Calculated properties

According to hybrid DFT (HSE06), BaSiO3 (R-3m) has a unit cell volume (hexagonal axes) of 529.0 Å³ and a number of formula units Z of 9.
According to EAM (force field), Ni3Fe4Cu (Cmmm, no. 65) has a unit cell volume of 184.1 Å³, a number of formula units Z of 2 and a volume per atom of 11.50 Å³.
At the DFT (r2SCAN) level, RbFeO2 (P63/mmc, no. 194) shows a unit cell volume (16 atoms) of 308.6 Å³.
According to r²SCAN+rVV10, Zr4ZnGa10Al (P4mm, no. 99) has a unit cell volume (Z = 1) of 269.0 Å³ and a volume per atom of 16.81 Å³.
According to DFT (PBEsol), Ba3Si4 (P42/mnm, no. 136) has a unit cell volume of 832.9 Å³ and a number of atoms in the cell of 28.
At the DFT-LDA level, K3ScCl6 (Fm-3m) shows a unit cell volume (Z = 4) of 1116 Å³.
At the DFT (PBE) level, V6CoNi (Pm-3, no. 200) shows a unit cell volume (8 atoms) of 100.9 Å³ and a volume per atom of 12.61 Å³.
At the DFT (r2SCAN) level, inverse spinel Mg2SnO4 (Imma, no. 74) shows a unit cell volume (Z = 4) of 323.1 Å³ and a volume per atom of 11.54 Å³.
At the DFT (r2SCAN) level, beta-B2O3 (Cmc21) shows a unit cell volume (20 atoms) of 149.7 Å³.
At the r²SCAN+U level, Cu13Mg6Co3RhSb3O26 (C2) shows a unit cell volume of 1176 Å³ and a number of atoms in the cell of 104.
At the SevenNet-l3i5 (machine-learned potential) level, KAsF4 (C2, no. 5) shows a unit cell volume of 219.0 Å³ and a number of formula units Z of 2.
According to DFT (r2SCAN), Y3BiO6 (R-3, no. 148) has a unit cell volume (hexagonal axes) of 933.0 Å³, a number of atoms in the cell of 60 and a volume per atom of 15.55 Å³.